DFT results

Compound; Symmetry; Method; Resistivity × MFP, worst axis [×10⁻¹⁶ Ω m²]
MgIrSn4; I4/mcm, #140; r2SCAN; 30.3
Sc3IrAl3Si2; P-62m; r2SCAN; 33.5
V5Au; Cmmm, #65; r2SCAN; 19.1
La5IrIn2; Pbam, #55; r2SCAN; 32.2
Th3BSe2; C2/m, #12; r2SCAN+rVV10; 55.7
Ir3Ga2S2; R-3m, #166; r2SCAN; 17.0
LaSnSb2; P4/mmm; r2SCAN+rVV10; 13.2
Y6SbTe2Se3; C2/m, #12; r2SCAN+rVV10; 39.0
Zr2CS MAX phase; P63/mmc; r2SCAN; 46.6
La2AuZn; Pmma, #51; r2SCAN; 18.8
LaPt2GaAl; I-4m2; r2SCAN; 22.4
CuNiTe4; C2/m; r2SCAN; 24.3
Ta5AlP2; I4/mcm; r2SCAN; 14.7
YPtAu2; Cmcm, #63; r2SCAN; 37.4
BaCaGe4; Immm; r2SCAN; 44.1
Y6Sn5; Ibam, #72; r2SCAN; 52.1